Calculated properties

formula; space group; system; lab value; theory; remark; result
CuPO3; P42/mnm; -; -; PBEsol; doubtful; "crystal density 3.528 g/cm3; a-axis lattice constant 4.601 Å; c 12.68 Å; mean distance between the O site and its first-shell neighbors 1.816 Å"
HfZrNb4Mo2B8; P2/m; -; -; r2SCAN; -; "crystal density 7.724 g/cm3; average nearest-neighbor distance ⟨dNN⟩ 2.293 Å; a-axis lattice constant 5.657 Å; unit-cell parameter b 3.268 Å; c 10.86 Å; lattice parameter β (conventional cell) 100.0 deg"
YCr; Pm-3m; spin-unpolarized; -; r2SCAN; -; "crystal density 5.86 g/cm3; cohesive energy 2.63 eV/atom; Fermi-level density of states 3.687 per eV per atom"
LiSnSi3P4; C2/m; -; -; r2SCAN+rVV10; -; "crystal density 2.98 g/cm3; ΔE vs. competing phases 23 meV per atom; cohesive energy 4.01 eV/atom"
Na3OI; Pm-3m; -; -; r2SCAN; -; "crystal density 3.46 g/cm3; ΔE vs. competing phases -1 meV per atom; cohesive energy 2.89 eV/atom"
amorphous silicon boron aluminum oxide (Si0.44B0.35Al0.21O1.72); -; -; -; r2SCAN+rVV10; a learned potential made the glass; "mass per unit volume 2.098 g/cm3; Young's modulus 54.372 GPa; mean cation coordination number 3.711; mean bond distance 1.581 Å; formation energy per atom (E_form) -2.836 eV/atom"
a-Te-Sb (21 at.% Sb, balance Te); -; -; -; a learned potential; -; "density (d) 6.067 g/cm3; atomic density 28.910 atoms/nm³; mean coordination number (MCN) 3.050"
HgSb2; P-3m1; -; -; r2SCAN+rVV10; -; "crystal density 8.61 g/cm3; ΔE vs. competing phases 41 meV per atom; cohesive energy 2.07 eV/atom; Fermi-level density of states 0.32 per eV per atom"
LaBN2; P-1; -; -; r2SCAN; -; "crystal density 5.78 g/cm3; ΔE vs. competing phases -12 meV per atom; cohesive energy 6.49 eV/atom"
SnTa2O6; C2/c; -; -; r2SCAN; -; "crystal density 8.201 g/cm3; average nearest-neighbor distance ⟨dNN⟩ 1.932 Å; a-axis lattice constant 17.26 Å; unit-cell parameter b 4.870 Å; c 5.556 Å; lattice parameter β (conventional cell) 91.39 deg"
MgLi5Mn3Ni3; Imm2; -; -; PBEsol; -; "crystal density 4.309 g/cm3; average nearest-neighbor distance ⟨dNN⟩ 2.487 Å; a-axis lattice constant 4.418 Å; unit-cell parameter b 13.28 Å; c 5.255 Å; average distance from the Li site to its 14 nearest neighbors 2.737 Å"
a-Se-Ge-S (20 at.% Ge and 9 at.% S, balance Se); -; -; -; r2SCAN+rVV10; a learned potential made the glass; volumetric mass density 4.00 g/cm3
Li2CdTe2; P3m1; -; -; r2SCAN+rVV10; -; "crystal density 4.85 g/cm3; ΔE vs. competing phases 31 meV per atom; cohesive energy 2.80 eV/atom"
Hf3As4; I-43d; -; -; HSE06; -; "crystal density 10.45 g/cm3; ΔE vs. competing phases 108 meV per atom"
LiBaH3; Pm-3m; -; density = 3.756 g/cm³ (perovskite, X-ray powder diffraction); r2SCAN; -; "crystal density 3.82 g/cm3; cohesive energy 2.75 eV/atom"
YSc2GaN4; P1; P1 order with 54% unlike pairs; -; HSE06; -; "crystal density 5.390 g/cm3; average nearest-neighbor distance ⟨dNN⟩ 2.199 Å; a-axis lattice constant 5.510 Å; unit-cell parameter b 6.397 Å; c 6.472 Å"
a-S-Sb-Se (39 at.% Sb and 17 at.% Se, balance S); -; -; -; r2SCAN+rVV10; a learned potential made the glass; "mass per unit volume 4.429 g/cm3; Young's modulus 22.0 GPa; mean bond distance 2.538 Å; formation energy per atom (E_form) -0.198 eV/atom"
amorphous hafnium strontium oxide (Hf0.7Sr0.3O1.7); -; -; -; r2SCAN+rVV10; a learned potential made the glass; volumetric mass density 7.74 g/cm3
Ca2Y3Ge3; P63/mcm; -; -; r2SCAN; -; "crystal density 4.53 g/cm3; ΔE vs. competing phases 26 meV per atom; cohesive energy 4.37 eV/atom; Fermi-level density of states 0.11 per eV per atom"
BaSrIn2Se5; Cmc21; -; -; r2SCAN; -; "crystal density 5.01 g/cm3; ΔE vs. competing phases 88 meV per atom; cohesive energy 3.79 eV/atom"
amorphous Si-doped TeO2 (22 cation % Si); -; -; -; r2SCAN+rVV10; a learned potential made the glass; "mass per unit volume 5.012 g/cm3; Young's modulus 51.847 GPa; mean cation coordination number 4.075; mean bond distance 1.894 Å; formation energy per atom (E_form) -1.481 eV/atom"
CePd6O8; Immm; -; -; r2SCAN; -; "crystal density 7.84 g/cm3; ΔE vs. competing phases 63 meV per atom; cohesive energy 4.57 eV/atom"
Ag2HgGeSe2S2; Pc; spin-unpolarized; -; r2SCAN; -; "crystal density 5.94 g/cm3; cohesive energy 2.90 eV/atom"
SrPbHg6Ti8O24; R3; -; -; r2SCAN; -; "crystal density 7.42 g/cm3; ΔE vs. competing phases 65 meV per atom; cohesive energy 5.12 eV/atom"